DFT-HSE06 predicts that Rb2WO3(TeO3) [P213] has a computed VBM–CBM gap of 4.80 eV. LDA (VWN) predicts that the (100) facet of Ni8Co3 [C2/m] (3.8-Å-thick slab) has a computed VBM–CBM gap of 0.00 eV. DFT-HSE06 gives PuPbTl2F8 [Pmmm] a computed VBM–CBM gap of 2.73 eV. DFT-HSE06 gives UNa2RbCl6 [R3] a computed VBM–CBM gap of 3.21 eV. DFT-HSE06 gives double perovskite IrLa2NaO6 a computed VBM–CBM gap of 1.65 eV. DD-RSH-CAM gives 2H delafossite CuYO2 (-0.8% [0001] uniaxial strain) a computed VBM–CBM gap of 4.96 eV. Experimentally, unstrained CuYO2 (phase not stated) has an optical gap of 3.5 eV. DFT-HSE06 predicts that SrB2PtO6 [R-3] has a computed VBM–CBM gap of 4.00 eV. GW (G₀W₀@HSE06) gives AgZn2GaS4 [I-42m] a computed VBM–CBM gap of 3.20 eV. r2SCAN+rVV10 gives Cs3I2F [Cmcm] a computed VBM–CBM gap of 3.85 eV. DFT-r2SCAN gives Ru2CaSi [Pmma] a computed VBM–CBM gap of 0.00 eV. r2SCAN+rVV10 predicts that Sn15Cd8MoMg8As32 [P-4] has a computed VBM–CBM gap of 0.42 eV. DFT-HSE06 gives AlCuNiSc [F-43m] a computed VBM–CBM gap of 0.00 eV.